DFT (r2SCAN) predicts that Sr₄RhZn₃ (space group Pmm2, No. 25) has an interband ε2 (3 eV) of 6.6 and an interband ε2 (5 eV) of 2.9.
DFT (r2SCAN) gives Ti₅InBi₂ (space group I4/mcm, No. 140) an interband ε2 (3 eV) of 15 and an interband ε2 (5 eV) of 12.
DFT (r2SCAN) predicts that AlTa₄Se₈ (space group F-43m, No. 216) has an interband ε2 (0.5 eV) of 3.3, an interband ε2 (0.75 eV) of 0.48, an interband ε2 (1 eV) of 10, an interband ε2 (1.25 eV) of 3.3, an interband ε2 (1.5 eV) of 0.73 and an interband ε2 (2 eV) of 7.1.